First-principles data

compound; symmetry; method; result
MgHf4InC2 (magnesium hafnium indium carbide); P-6m2, No. 187; r²SCAN; "interband contribution to ε_2 at 3 eV 11; interband contribution to ε_2 at 5 eV 8.8"
intermetallic Ta6NbRu; I4/mmm, No. 139; r²SCAN; "interband contribution to ε_2 at 0.5 eV 79; interband contribution to ε_2 at 0.75 eV 52; interband contribution to ε_2 at 1 eV 37; interband contribution to ε_2 at 1.25 eV 32; interband contribution to ε_2 at 1.5 eV 28; interband contribution to ε_2 at 2 eV 22"
VNi2Pd; I4/mmm; r²SCAN; "interband contribution to ε_2 at 0.5 eV 38; interband contribution to ε_2 at 0.75 eV 50; interband contribution to ε_2 at 1 eV 48; interband contribution to ε_2 at 1.25 eV 55; interband contribution to ε_2 at 1.5 eV 45; interband contribution to ε_2 at 2 eV 53"
Pd14ZnBi; P4/mmm; r²SCAN; "interband contribution to ε_2 at 3 eV 11; interband contribution to ε_2 at 5 eV 5.6"